## cubic strontium titanate (#221), (110) surface plane
r²SCAN results
remark: may be polar
surface energy per unit area: 3.70 J/m^2

## Ti2V3N5 (#12), (31-1) surface plane
r²SCAN results
surface energy per unit area: 2.04 J/m^2

## BaHf6N9 (#2), (10-2) surface plane
r²SCAN results
surface energy per unit area: 1.13 J/m^2

## FeCoAs (#189), (10-10) surface plane, top layer Fe, then As
r²SCAN results
surface energy per unit area: 1.27 J/m^2

## P2O3F4 (Pcca), (301) surface
r²SCAN+rVV10 results
surface energy per unit area: 0.16 J/m^2

## D0c Pt3Al, (001) surface plane, top layer half a layer of Pt, then PtAl
r²SCAN results
surface energy per unit area: 2.27 J/m^2

## ordered K0.5Na0.5CuTe (#164), (11-20) surface plane, 8.8 Å slab
r²SCAN+SOC results
remark: doubtful: it includes the strain energy of another functional's geometry
surface energy per unit area: 0.43 J/m^2

## Sc2RuZn3 (#194), (10-10) surface plane
r²SCAN results
surface energy per unit area: 1.35 J/m^2

## MnPt2Zn8 (Immm), (001) surface, 10.5 Å film
SevenNet-l3i5 (machine-learned potential) results
remark: not the ground state
surface energy per unit area: 1.35 J/m^2

## Mg7In5 (#12), (311) surface plane
r²SCAN results
surface energy per unit area: 0.56 J/m^2

## NdMoBO6 (#14), (100) surface plane
r²SCAN results
surface energy per unit area: 0.58 J/m^2

## Ba4HfO6 (#167), (11-20) surface plane, top layer 2 Ba, then 2 O
r²SCAN results
surface energy per unit area: 0.68 J/m^2

## Ag16Cu8RhO4(PO4)7 (#1), (100) surface plane
r²SCAN results
remark: may be polar
surface energy per unit area: 0.54 J/m^2

## gadolinium pyrogermanate (#1), (10-1) surface plane
r²SCAN results
surface energy per unit area: 1.01 J/m^2

## RhBi4 (#229), (211) surface plane
r²SCAN results
remark: perhaps lowered by a distortion
surface energy per unit area: 0.00 J/m^2

## HgVO3 (#2), (101) surface plane
r²SCAN+rVV10 results
surface energy per unit area: 0.57 J/m^2